Calculated properties

## tetragonal Cr-Co-Pt compound CrCoPt2 (space group P4/mmm, tetragonal)
DFT (PBEsol) results
remark: doubtful
unit cell volume (Z = 1): 52.86 Å³
volume per atom: 13.21 Å³

## trigonal rubidium aluminum tungstate (space group P-3m1, trigonal)
PBE0 results
unit cell volume: 208.7 Å³
number of formula units Z: 1

## rhombohedral CsO3Cl (space group R3m, rhombohedral)
MACE-MPA-0 (machine-learned potential) results
unit cell volume (hexagonal axes, 15 atoms): 325.9 Å³

## trigonal Ti3CN2 (space group P-3m1, trigonal)
DFT (PBEsol) results
unit cell volume (Z = 1): 56.95 Å³
volume per atom: 9.492 Å³

## rhombohedral Ti4H5 (titanium hydride) (space group R-3m, rhombohedral)
DFT (r2SCAN) results
unit cell volume (hexagonal axes, 27 atoms): 239.5 Å³
volume per atom: 8.870 Å³

## hexagonal boron antimonide (space group P-6m2, hexagonal)
rev-vdW-DF2 results
unit cell volume (Z = 2): 91.41 Å³

## ilmenite-type sodium niobate (space group R-3, rhombohedral)
DFT (r2SCAN) results
unit cell volume (hexagonal axes, 30 atoms): 384.3 Å³
volume per atom: 12.81 Å³

## hexagonal SiSn (space group P6_3mc, hexagonal)
CHGNet 0.3.0 (machine-learned potential) results
unit cell volume (4 atoms): 111.0 Å³

## orthorhombic Cs2Cd3SiAs4 (space group C222, orthorhombic)
r2SCAN+rVV10 results
unit cell volume (20 atoms): 567.8 Å³

## triclinic C16H20CaO12P2 (space group P-1, triclinic)
r2SCAN+rVV10 results
unit cell volume (Z = 1): 485.5 Å³

## Fe2Co3Ni3 (space group P4mm)
SevenNet-0 (machine-learned potential) results
unit cell volume (8 atoms): 88.40 Å³

## BaIn2Se4 (space group I422)
r2SCAN+rVV10 results
unit cell volume (Z = 2): 433.4 Å³

## hexagonal Ca-Pt-Ga compound Ca2Pt9Ga6 (space group P6/mmm, hexagonal)
DFT (r2SCAN) results
unit cell volume: 317.9 Å³
number of formula units Z: 1
volume per atom: 18.70 Å³

## orthorhombic LiBS3 (space group Pnma, orthorhombic)
DFT (r2SCAN) results
unit cell volume (Z = 4): 321.4 Å³

## BaSr2As2 (space group P-3m1)
PBEsol+D3 results
unit cell volume (Z = 1): 169.0 Å³

## CaAl2Si2O8 (space group P-3)
DFT (r2SCAN) results
unit cell volume: 167.0 Å³
number of formula units Z: 1
volume per atom: 12.84 Å³

## cubic CuFe3O6 (copper iron oxide) (space group Ia-3, cubic)
hybrid DFT (HSE06) results
unit cell volume: 812.8 Å³
number of formula units Z: 8

## Li2OsSi (space group R-3m)
DFT (r2SCAN) results
unit cell volume (hexagonal axes, Z = 6): 333.6 Å³

## NiAs-type chromium arsenide (space group P6_3/mmc, hexagonal)
DFT (PBEsol) results
unit cell volume: 61.26 Å³
number of atoms in the cell: 4

## α-titanium (space group P6_3/mmc, hexagonal)
rSCAN results
unit cell volume (2 atoms): 34.39 Å³
volume per atom: 17.20 Å³

## K3VO4 (space group Imm2)
DFT (r2SCAN) results
unit cell volume: 307.9 Å³
number of formula units Z: 2

## monoclinic Ni-Ga-Al compound Ni6Ga2Al (space group C2/m, monoclinic)
PET-OMat-S (machine-learned potential) results
unit cell volume (18 atoms): 212.3 Å³

## cubic Y6SnGeC2 (space group Fm-3m, cubic)
DFT (PBEsol) results
unit cell volume: 884.8 Å³
number of formula units Z: 4
volume per atom: 22.12 Å³

## ScGa3B3 (space group R3m)
PET-OMat-S (machine-learned potential) results
unit cell volume (hexagonal axes): 352.4 Å³
number of formula units Z: 3
volume per atom: 16.78 Å³